Crystal & Space group & System & Method & Result \\
\hline
monoclinic HfTi2Se4 & C2/m, monoclinic & - & DFT (r2SCAN) & mean atoms-in-molecules (AIM) charge on Hf 1.87 e; mean atoms-in-molecules (AIM) charge on Ti 1.43 e; mean atoms-in-molecules (AIM) charge on Se -1.18 e \\
MgTiF6 & Fm-3m & - & DFT (r2SCAN) & minimum optical phonon frequency ω_min at the Γ point (imaginary modes negative) -33.18 1/cm; mean electronic dielectric constant ε∞ 2.138; static refractive index n(0) averaged over directions 1.462; extraordinary minus ordinary refractive index 0.000 \\
orthorhombic SrPbTi2O6 & Amm2, orthorhombic & - & DFT (r2SCAN) & E_hull 6 meV/atom; cohesive energy Ec 6.10 eV atom⁻¹; theoretical density 6.52 g/cm³; formation energy with SOC -2.961 eV atom⁻¹ \\
cubic ordered VCoSi0.25Ge0.75 & P-43m, cubic & under 8 GPa pressure & DFT-PBEsol & minimum optical phonon frequency ω_min at the Γ point (imaginary modes negative) 157.7 1/cm \\
Mg3SeS2 & Cc & holes & HSE06+SOC & S (900 K, doping 1e+18 cm⁻³) 782 uV/K; S (900 K, doping 1e+19 cm⁻³) 584 uV/K; S (900 K, doping 1e+20 cm⁻³) 386 uV/K; S (900 K, doping 1e+21 cm⁻³) 193 uV/K \\
orthorhombic Pt7Ag3 & Amm2, orthorhombic & - & DFT (r2SCAN) & Fermi-level density of states 0.98 per eV per atom \\
triclinic At3Cl2 & P1, triclinic & - & r2SCAN+rVV10 & At 6p orbital occupancy per atom 4.7; occupied At 6p band centre relative to the VBM -2.10 eV; Cl 3p orbital occupancy per atom 5.4; occupied Cl 3p band centre relative to the VBM -3.28 eV \\
monoclinic CaLa5P6 & C2/m, monoclinic & - & r2SCAN+rVV10 & C_abs/V of a small sphere in water (400–700 nm) 13 μm²/μm³; C_abs/V of a small sphere in water (700–1350 nm) 8.3 μm²/μm³ \\
Ac4AlTe3 & Pm-3m & - & r2SCAN+rVV10 & unscreened intraband plasma energy 2.77 eV; first (lowest) plasmon energy 11.15 eV; percentage of solar radiation absorbed by an opaque slab 56 %; luminous transmittance of a 10 nm thick film 54 %; mean ε2 over 800–2500 nm (interband only, no Drude term) 22 \\
tetragonal Sr2CaRuO6 & I4/m, tetragonal & - & DFT (r2SCAN) & minimum optical phonon frequency ω_min at the Γ point (imaginary modes negative) -33.93 1/cm \\
triclinic Y3CoIn & P-1, triclinic & - & DFT (r2SCAN) & In quadrupolar coupling constant CQ (absolute value) 184 MHz; highest zero-field quadrupole resonance frequency of the In nuclei 29.0 MHz \\
tetragonal ordered Sr0.25Ca0.75Mg & P4/mmm, tetragonal & - & DFT (r2SCAN) & bulk modulus 25 GPa \\